DFT results

Compound & Symmetry & Case & Functional & Remark & Result \\
\hline
diamond-cubic Ge & Fd-3m & S on Ge's site next to Sn on Ge's site & r²SCAN & - & (2+/+) double donor level above the valence band 0.08 eV \\
hafnium(IV) silicate & #141 & boron–silicon complex (BSi–SiHf) & PBE0 & the host may rearrange around B_Si–Si_Hf(+2) & (2+/0) transition level above the valence band 0.88 eV \\
La4SiO8 & #62 & hydrogen interstitial defect (H(i)) & DD-RSH-CAM & - & (+/−) transition level above the valence band 4.47 eV; (+/−) transition level below the conduction band 2.59 eV \\
Sr5Ga6O14 & #14 & gallium monovacancy (VGa), site 4e at 0.39 0.06 0.21 & HSE & - & (−/3−) transition level above the valence band 2.55 eV; (−/3−) transition level below the conduction band 2.22 eV \\
LuY3O6 & #5 & oxygen monovacancy (VO), site 4c at 0.14 0.38 0.26 & DD-RSH-CAM & - & (−/2−) double acceptor level above the valence band 7.01 eV; (−/2−) double acceptor level below the conduction band 0.01 eV \\
hafnium dioxide & #29 & hafnium-site zirconium (ZrHf) & r2SCAN with HSE06 band edges & further charges may be stable & (0/4−) transition level above the valence band 5.47 eV; (0/4−) transition level below the conduction band 0.62 eV \\
zinc-blende GeSi & - & germanium-site antimony (SbGe) & HSE & further charges may be stable & (+/0) donor level above the valence band 1.08 eV; (+/0) donor level below the conduction band 0.02 eV \\
InGaN2 & Pmc21 & Mg on Ga's site & HSE & - & (0/−) acceptor level above the valence band 0.05 eV; (0/−) acceptor level below the conduction band 1.54 eV \\
BaAl4O7 & #31 & oxygen monovacancy (VO), site 4b at 0.13 0.73 0.83 & DD-RSH-CAM & further charges may be stable & (2+/0) transition level above the valence band 5.62 eV; (2+/0) transition level below the conduction band 2.76 eV \\
Ag2GaAlTe4 & #82 & gallium-site vanadium & r2SCAN+rVV10 with HSE06 band edges & - & (+/0) donor level above the valence band 0.02 eV; (+/0) donor level below the conduction band 1.62 eV; (0/−) acceptor level above the valence band 1.24 eV; (0/−) acceptor level below the conduction band 0.40 eV \\
TlVO(SO4)2 & #19 & vanadium-site titanium (Ti(V)) & HSE & further charges may be stable & (+/−) transition level above the valence band 1.22 eV; (+/−) transition level below the conduction band 1.49 eV \\
Cu2Ga2SeS3 & C2 & Mg on Cu's site & r2SCAN with HSE06 band edges & - & (+/0) donor level above the valence band 1.91 eV; (+/0) donor level below the conduction band 0.02 eV \\
zinc selenogallate & #111 & hydrogen interstitial defect (H(i)) & r2SCAN with HSE06 band edges & - & (+/−) transition level above the valence band 1.79 eV; (+/−) transition level below the conduction band 0.38 eV \\
Au3NbTe4 & #215 & tellurium monovacancy (VTe) & DD-RSH-CAM & - & (0/−) acceptor level above the valence band 1.09 eV; (0/−) acceptor level below the conduction band 0.58 eV; (−/2−) double acceptor level above the valence band 1.51 eV; (−/2−) double acceptor level below the conduction band 0.16 eV \\
Cu2ZrTe3 & C2/m & Tb on Cu's site, site 4i at 0.05 0 0.15 & r2SCAN+rVV10 with HSE06 band edges & further charges may be stable; 4f levels left out & (2+/+) double donor level above the valence band 0.06 eV; (2+/+) double donor level below the conduction band 0.24 eV; (+/0) donor level above the valence band 0.24 eV; (+/0) donor level below the conduction band 0.06 eV \\
C18H12Lu2O14 & #2 & oxygen monovacancy (VO), site 2i at 0.36 0.55 0.33 & HSE & - & (2+/0) transition level above the valence band 1.88 eV; (2+/0) transition level below the conduction band 2.45 eV \\
RbPaS3 & #221 & protactinium-site tungsten (WPa) & DD-RSH-CAM & - & (+/0) donor level above the valence band 0.79 eV; (+/0) donor level below the conduction band 1.50 eV; (0/−) acceptor level above the valence band 0.81 eV; (0/−) acceptor level below the conduction band 1.48 eV; (−/2−) double acceptor level above the valence band 1.02 eV; (−/2−) double acceptor level below the conduction band 1.27 eV \\
K4GeSe4 & #218 & selenium-site nitrogen (NSe), site 8e at 0.4 0.4 0.4 & HSE & - & (2+/+) double donor level above the valence band 0.05 eV; (2+/+) double donor level below the conduction band 3.18 eV; (+/0) donor level above the valence band 1.00 eV; (+/0) donor level below the conduction band 2.24 eV; (0/−) acceptor level above the valence band 2.02 eV; (0/−) acceptor level below the conduction band 1.21 eV \\
SrHfSi3O9 & P-6c2 & O vacancy, site 6k at 0.42 0.29 0.25 & DD-RSH-CAM & further charges may be stable & (2+/0) transition level above the valence band 4.50 eV; (2+/0) transition level below the conduction band 4.44 eV \\
barium disilicate & #15 & oxygen-site carbon (CO), site 8f at 0.24 0.44 0.78 & HSE & - & (−/2−) double acceptor level above the valence band 5.07 eV; (−/2−) double acceptor level below the conduction band 1.51 eV \\
antimonselite (antimony(III) selenide) & - & selenium-site bromine (BrSe), site 4c at 0.21 0.25 0.31 & HSE & - & (+/−) transition level above the valence band 1.25 eV; (+/−) transition level below the conduction band 0.20 eV \\
SrCa3Ge2 & #26 & strontium monovacancy (VSr) & r2SCAN with HSE06 band edges & further charges may be stable & (+/2−) transition level above the valence band 0.05 eV; (+/2−) transition level below the conduction band 0.76 eV \\
RbTmP4O12 & #14 & thulium-site magnesium (MgTm) & r2SCAN with HSE06 band edges & further charges may be stable; 4f levels left out & (0/−) acceptor level above the valence band 2.06 eV; (0/−) acceptor level below the conduction band 5.52 eV \\
CsNbB2O6 & #31 & boron monovacancy (VB) & r2SCAN with HSE06 band edges & - & (−/3−) transition level above the valence band 3.24 eV; (−/3−) transition level below the conduction band 1.57 eV \\